beta′-LiNiPO₄ / r²SCAN / magnetic moment 0.00 μB/formula unit